DFT results

Q: What does r2SCAN with HSE06 band edges give for As on the C site (As(C)) in 4H-SiC (Wyckoff 2b, x = 1/3, y = 2/3, z = 0.44, at the chemical potential limit most favourable to the defect) (remark: further charges may be stable)?
A: The defect formation energy at the valence band maximum (q = +1) is 1.27 eV and the defect formation energy at the valence band maximum (q = 0) is 4.36 eV.

Task: estimate the rev-vdW-DF2 result for HfCrPt4 intermetallic (space group #47) (remark: not the ground state).
Answer: density of electronic states g(E) within roughly 0.2 eV on either side of the Fermi level 0.710 states/eV per atom, electron spin polarization in an energy window around E_F 18.18 % and highest spin magnetic moment among all atomic sites 1.963 Bohr magnetons

Q: What does PBEsol give for Ru substituting for Ir in VMnIr2 (space group P4/mmm) (1 in 16) (remark: doubtful)?
A: The density of electronic states g(E) within roughly 0.4 eV on either side of the Fermi level is 0.862 states/eV per atom, the electron spin polarization in an energy window around E_F is -24.93 %, the cell spin magnetic moment is 12.87 Bohr magnetons and the highest spin magnetic moment among all atomic sites is 2.138 Bohr magnetons.

Q: What does r2SCAN+rVV10 give for cubic TiC(100) covered by anti-ThCr2Si2-type La2BiO2(103)?
A: The work of separation is 1.21 J m⁻², the shortest film–substrate distance is 2.05 Å and the contact potential difference Φ(film) − Φ(substrate) is -1.04 eV.

Q: What does r2SCAN+rVV10 give for cubic Li3Sb(110) covered by tetragonal CuInS2(110)?
A: The work of separation is 0.876 J m⁻², the shortest film–substrate distance is 2.49 Å and the interface dipole (ID) is 0.350 eV.

Q: What does r2SCAN give for Pb on the Ga site (Pb(Ga)) (site 2 of 3) in La2IrPt3Ga4 intermetallic (space group #21) (1 in every 12 substituted)?
A: The a-axis length is 6.085 Å, the lattice constant b is 6.091 Å, the unit-cell edge length c is 10.60 Å, the average bond length at the dopant site (4 nearest neighbors) is 2.741 Å and the atomic volume change ΔΩ/Ω_0 is 1.924 %.

Task: estimate the r2SCAN result for amorphous Hf62Al38 oxide (remark: a learned potential made the glass).
Answer: static k value 16.605

Task: estimate the SevenNet-l3i5 (machine-learned potential) result for TaNbAsP (space group #25) (under biaxial strain of -2% in the (001) plane).
Answer: strain-induced change in total energy 13.03 meV atom⁻¹ and average in-plane stress (σ_xx + σ_yy)/2 (tensile > 0) -6.086 GPa

Q: What does r2SCAN give for the strontium scandium niobium oxide Sr3ScNb2O9 (space group #164)?
A: The Nb–O nearest-neighbor distance is 1.97 Å, the Sc–O nearest-neighbor distance is 2.07 Å and the Sr–O nearest-neighbor distance is 2.84 Å.

Q: What does r2SCAN give for Sc2Zr3Fe2 (space group C2/m)?
A: The Sc-3d N(E_F) per eV per Sc atom is 0.80, the Zr-4d N(E_F) per eV per Zr atom is 0.75 and the Fe-3d N(E_F) per eV per Fe atom is 0.38.

Q: What does r2SCAN + spin-orbit coupling give for AgScP2Se6 (space group #163)?
A: The n_i(900 K) is 2.5e+16 cm⁻³.

Task: estimate the r2SCAN result for the sodium silver rhodium chloride NaAgRhCl6 (space group #163).
Answer: magnetic moment 0.11 μB/atom

Task: estimate the r2SCAN+rVV10 result for RbAgBrF (space group #187).
Answer: distance to the convex hull 32 meV atom⁻¹, atomisation energy per atom 3.24 eV atom⁻¹ and density 5.17 g/cc

Task: estimate the r2SCAN+rVV10 result for orthorhombic BaMgF4(010) covered by bcc Ta(110) (remark: this method failed a lab check: work of separation).
Answer: work of separation 0.627 J m⁻²

Q: What does r2SCAN+rVV10 give for W(110) bonded to LaOBr(001) (remark: this method failed a lab check: a work of adhesion's change between two substrates)?
A: The work of separation is 0.49 J m⁻², the interfacial work of adhesion (bounded above by 2γ of the metal) is 0.49 J m⁻² and the contact angle θ is 151 degrees.

Q: What does r2SCAN give for Rb5SbO4F2 (space group Amm2)?
A: The DOS effective mass m_d* of the conduction band is 0.55 mₑ, the N_c at 300 K is 1e+19 cm⁻³, the energy of the next conduction band above the lowest one is 2.07 eV, the effective mass of holes is 5.2 mₑ, the hole DOS effective mass is 12 mₑ and the valence-band effective DOS at 300 K is 1e+21 cm⁻³.

Task: estimate the r2SCAN with HSE06 band edges result for Sn on Zn's site in kesterite Cu2ZnSnSe4 (space group I-4) (remark: further charges may be stable).
Answer: ZPL (h⁺ capture at q = +1) 0.52 eV, lattice reorganization energy λ (h⁺ capture, initial q = +1) 0.21 eV, average phonon energy for hole capture in charge state +1 18 meV, Huang–Rhys factor S (lower bound, hole capture, q = +1) 11.9, classical barrier ΔE_b for non-radiative hole capture in the +1 charge state 0.11 eV and emission peak energy for radiative hole capture in charge state +1 0.31 eV

Q: What does r2SCAN give for YAB (YAl3(BO3)4) (space group R32)?
A: The vibrational free energy F_vib at T = 50 K is 109 meV atom⁻¹, the vibrational free energy F_vib at T = 100 K is 109 meV atom⁻¹, the vibrational free energy F_vib at T = 200 K is 104 meV atom⁻¹, the vibrational free energy F_vib at T = 298 K is 95 meV atom⁻¹, the vibrational free energy F_vib at T = 600 K is 39 meV atom⁻¹ and the vibrational free energy F_vib at T = 1000 K is -85 meV atom⁻¹.

Task: estimate the r2SCAN result for HfAuGa intermetallic (space group #187).
Answer: bulk modulus 146 GPa

Task: estimate the r2SCAN result for NiRhPt2 (space group P4/mmm).
Answer: ħω_p (intraband, unscreened) 7.07 eV, lowest principal unscreened plasma frequency 6.48 eV, −ε′/ε″ (633 nm) 0.71, fraction of incident sunlight absorbed by an opaque specimen 25 %, luminous transmittance T_lum for a 10 nm thin film 16 % and bandwidth of hyperbolic dispersion 0.00 eV

Task: estimate the r2SCAN with HSE06 band edges result for the H interstitial (H(i)) in Na2Ba2UO2S4 (space group #2) (at the chemical potential limit most favorable to the defect).
Answer: energy of defect formation with the Fermi level at the gap centre 0.73 eV

Q: What does r2SCAN give for Pb substituting for Al in Fr2AlSb2 (space group C2/c) (1 in 6) (remark: doubtful: the average over energy may be far from the value at the Fermi level itself, and can even change the other way)?
A: The density of electronic states g(E) within roughly 0.4 eV on either side of the Fermi level is 0.752 states/eV per atom.

Task: estimate the PBEsol result for the strontium lead oxide Sr3PbO4 (space group #221).
Answer: bulk modulus 96 GPa

Q: What does r2SCAN+rVV10 with HSE06 band edges give for As on the Te site (As(Te)) in GeNb2Te4 (space group #14) (at (0.06, 0.01, 0.38), Wyckoff 4e, for the growth condition that minimizes the defect's E_f)?
A: The defect formation energy at the valence band maximum (q = 0) is 0.62 eV and the defect formation energy at the valence band maximum (q = -1) is 0.65 eV.